## NiTaTe2 (Pmna)
PBEsol+DMFT at 600 K with a fixed double counting results
magnetic-ion character at the poorer band edge in DMFT, set to 0 if gapless or if a wide band determines the gap: 0.00 %
electronic heat capacity coefficient by DMFT: 4.68 mJ/(mol K²)

## strontium diiodide (SrI2) (Pnma)
r2SCAN+rVV10 results
heat capacity at 50 K and constant volume: 48.6 J/(mol K)
heat capacity at 100 K and constant volume: 66.3 J/(mol K)
heat capacity at 200 K and constant volume: 72.6 J/(mol K)
heat capacity at 298 K and constant volume: 73.8 J/(mol K)
heat capacity at 600 K and constant volume: 74.7 J/(mol K)
heat capacity at 1000 K and constant volume: 74.7 J/(mol K)
observed: SrI2 (Pbca): heat capacity = 18.63 cal/(mol K) (298.15 K)

## VTiZr2N4(11-20) surface (R3m), 4.6 Å film
PBEsol+DMFT results
coefficient of the T-linear term in the electronic heat capacity: 18.096 mJ/(mol K²)

## Ba2InGa3Al4 (P-4m2)
r2SCAN results
convex hull distance ΔE_hull: 25 meV atom⁻¹
cohesive energy: 3.34 eV per atom
density of states at the Fermi energy: 0.21 per eV per atom
bare Sommerfeld coefficient: 4.9 mJ/(mol K²)
theoretical density: 4.97 g/cm³

## ordered In0.5Ga0.5N (I-42d)
r2SCAN results
50 K vibrational entropy: 2.6 J/(mol K)
100 K vibrational entropy: 10.0 J/(mol K)
200 K vibrational entropy: 25.2 J/(mol K)
298 K vibrational entropy: 38.4 J/(mol K)
600 K vibrational entropy: 68.0 J/(mol K)
1000 K vibrational entropy: 92.0 J/(mol K)

## platinum (Pt) (Fm-3m)
r2SCAN results
50 K vibrational entropy: 6.0 J/(mol K)
100 K vibrational entropy: 16.8 J/(mol K)
200 K vibrational entropy: 32.0 J/(mol K)
298 K vibrational entropy: 41.5 J/(mol K)
600 K vibrational entropy: 58.7 J/(mol K)
1000 K vibrational entropy: 71.3 J/(mol K)
observed: standard entropy = 41.8 J/(mol K) (fcc, 298 K)

## NbTi2As2 (P4/mbm)
r2SCAN results
convex hull distance ΔE_hull: 83 meV atom⁻¹
cohesive energy: 5.14 eV per atom
density of states at the Fermi energy: 0.58 per eV per atom
bare Sommerfeld coefficient: 6.80 mJ/(mol K²)
theoretical density: 6.91 g/cm³

## Al3Co2Ag (P4/mmm)
PET-OMAD-S (machine-learned potential) results
frequency of the lowest Γ-point optical mode (negative values denote imaginary frequencies): 74.59 cm^-1
directionally averaged linear coefficient of thermal expansion (CTE) at room temperature: 13.04 10⁻⁶/K
heat-capacity-weighted average of the mode Grüneisen parameters at room temperature: 1.893
Cp (300 K): 135.96 J/(mol K)
entropy at 298.15 K: 155.40 J/(mol K)

## AlRhRuTi (P4mm)
PET-OMAD-S (machine-learned potential) results
frequency of the lowest Γ-point optical mode (negative values denote imaginary frequencies): 147.3 cm^-1
directionally averaged linear coefficient of thermal expansion (CTE) at room temperature: 8.029 10⁻⁶/K
α⊥c(300 K): 8.239 10⁻⁶/K
CTE ∥ c at room temperature: 7.609 10⁻⁶/K
heat-capacity-weighted average of the mode Grüneisen parameters at room temperature: 1.781
Cp (300 K): 91.16 J/(mol K)

## La4O4S3 (Amm2)
r2SCAN, harmonic results
ratio of the frequencies just above and just below the lowest phonon gap in r2SCAN (1 for a gapless spectrum): 1
zero-point energy EZP from r2SCAN phonons: 44.3 meV atom⁻¹
lattice vibrational entropy (r2SCAN, T = 298 K): 300 J/(mol K)

## ZnIrRhMg (F-43m)
r2SCAN results
convex hull distance ΔE_hull: 93 meV atom⁻¹
cohesive energy: 4.27 eV per atom
density of states at the Fermi energy: 0.58 per eV per atom
bare Sommerfeld coefficient: 5.44 mJ/(mol K²)
theoretical density: 11.4 g/cm³
formation energy with SOC: -0.329 eV per atom

## Zn4Au3MgSr2 (P-4m2)
r2SCAN results
convex hull distance ΔE_hull: 51 meV atom⁻¹
cohesive energy: 2.63 eV per atom
density of states at the Fermi energy: 0.50 per eV per atom
bare Sommerfeld coefficient: 11.8 mJ/(mol K²)
theoretical density: 8.17 g/cm³
formation energy with SOC: -0.500 eV per atom

## InAuCuMg (F-43m)
r2SCAN results
convex hull distance ΔE_hull: 103 meV atom⁻¹
cohesive energy: 3.10 eV per atom
density of states at the Fermi energy: 0.23 per eV per atom
bare Sommerfeld coefficient: 2.20 mJ/(mol K²)
theoretical density: 9.64 g/cm³
formation energy with SOC: -0.255 eV per atom

## Mg3NF3 (Pm-3m)
r2SCAN results
frequency of the lowest Γ-point optical mode (negative values denote imaginary frequencies): 199.3 cm^-1
directionally averaged linear coefficient of thermal expansion (CTE) at room temperature: 12.15 10⁻⁶/K
heat-capacity-weighted average of the mode Grüneisen parameters at room temperature: 1.442
Cp (300 K): 140.28 J/(mol K)
entropy at 298.15 K: 124.74 J/(mol K)

## In5Cu3Co2 (P3m1)
PBEsol+DMFT results
coefficient of the T-linear term in the electronic heat capacity: 36.57 mJ/(mol K²)

## Ga11RhSr (C2/m)
r2SCAN results
convex hull distance ΔE_hull: 141 meV atom⁻¹
cohesive energy: 3.15 eV per atom
density of states at the Fermi energy: 0.33 per eV per atom
bare Sommerfeld coefficient: 10.1 mJ/(mol K²)
theoretical density: 6.61 g/cm³